Computed values

When trigonal Mo$_2$FeRbO$_8$ (P-3m1) is calculated with PBE0, the unit cell volume is 216.2 Å³ and the number of formula units Z is 1.

When orthorhombic SnCs$_2$Br$_2$F$_2$ (Pnma) is calculated with r2SCAN, the unit cell volume is 928.8 Å³ and the number of formula units Z is 4.

When KLi2CuO2 (I4/mmm) is calculated with SevenNet-l3i5 (machine-learned potential), the unit cell volume is 161.3 Å³ and the number of atoms in the cell is 12.

When AgCd2GaS4 (Pmn21) is calculated with HSEsol, the unit cell volume (16 atoms) is 365.0 Å³.